Simulation summary

Co3AgCu2 (P3m1) by PBEsol+SOC (remark: another spin order may be lower) => total magnetic moment 4.80 μB per formula unit
MnLi2Na2O4 (Cmcm, orthorhombic) by DFT-r2SCAN (remark: another spin order may be lower) => total magnetic moment 3.00 μB per formula unit
Ge5Se4S (Pnma, orthorhombic) by HSE06+D3 => total magnetic moment 0.00 μB per formula unit
tetragonal BiOCl (P4/nmm, tetragonal) by optB86b-vdW => total magnetic moment 0.00 μB per formula unit
CdMg3Sb8 (P1, triclinic) by r²SCAN+rVV10 => total magnetic moment 0.00 μB per formula unit
AlGa4As5 (I-4m2, tetragonal) by DFT-r2SCAN => total magnetic moment 0.00 μB per formula unit
AlNi2Pt (I-4m2, tetragonal) by PBEsol+SOC => total magnetic moment 0.22 μB per formula unit
cubic NbBaO3 by DFT-r2SCAN => total magnetic moment 0.00 μB per formula unit
Re4HfY (P63mc, hexagonal) by DFT-r2SCAN => total magnetic moment 0.00 μB per formula unit
IrTaSi (F-43m, cubic) by DFT-r2SCAN => total magnetic moment 0.00 μB per formula unit
CoNiAl (P3m1) by WC (remark: another spin order may be lower) => total magnetic moment 1.16 μB per formula unit
Fe3WCo2Ni2 (Cmm2) by DFT (LDA) (remark: another spin order may be lower) => total magnetic moment 6.88 μB per formula unit
SnZr2 (Pnma, orthorhombic) by DFT-r2SCAN => total magnetic moment 0.84 μB per formula unit
AlNiNd (Pnma, orthorhombic) by DFT-r2SCAN (remark: 4f moments left out) => total magnetic moment 0.00 μB per formula unit
Ni4LaSb3O12 (P1, triclinic) by DFT-r2SCAN => total magnetic moment 0.00 μB per formula unit
Mn2SrAs2 (P-3m1, trigonal) by optB88-vdW (remark: in its own antiferromagnetic order) => total magnetic moment 0.00 μB per formula unit
Mg8BeZn7Si16As32 (I-4) by r²SCANh => total magnetic moment 0.00 μB per formula unit
Ga7ScAg8O16 (C2/m, monoclinic) by r²SCANh => total magnetic moment 0.00 μB per formula unit
W2HgPS3 (P-6m2, hexagonal) by DFT-HSE06 => total magnetic moment 0.00 μB per formula unit
Sr3Ni2O5Cl2 (I4/mmm) by DFT-r2SCAN => total magnetic moment 0.00 μB per formula unit
Mn5Li4Sb3O16 (Cm, monoclinic) by DFT-r2SCAN (remark: another spin order may be lower) => total magnetic moment 22.01 μB per formula unit
BaPd2Cd (Pmmn) by r²SCAN+rVV10 => total magnetic moment 0.00 μB per formula unit
UY3Na3S8 (R-3m, rhombohedral) by DFT-r2SCAN => total magnetic moment 0.00 μB per formula unit
NiZnAg2F7 (Imma, orthorhombic) by DFT-r2SCAN => total magnetic moment 0.00 μB per formula unit
CoMnVTi (P4mm, tetragonal) by DFT-PBEsol => total magnetic moment 0.72 μB per formula unit
PtZrVS6 (P3m1, trigonal) by r²SCAN+D3(BJ) (remark: another spin order may be lower) => total magnetic moment 1.04 μB per formula unit
Sc7Mg2Co2 (Imm2) by DFT-r2SCAN => total magnetic moment 0.21 μB per formula unit
CoZnSrF6 (P-31c, trigonal) by r²SCAN+U => total magnetic moment 3.00 μB per formula unit
BiP7 (P213, cubic) by DFT-r2SCAN => total magnetic moment 0.00 μB per formula unit
KRhF6 (R-3) by PBEsol+SOC (remark: other calculations of this phase find no net moment) => total magnetic moment 1.97 μB per formula unit
Mn4N (Pm-3m, cubic) by DFT-PBE (remark: doubtful) => total magnetic moment 1.53 μB per formula unit
GaFePd2 (I4/mmm, tetragonal) by DFT-r2SCAN => total magnetic moment 0.00 μB per formula unit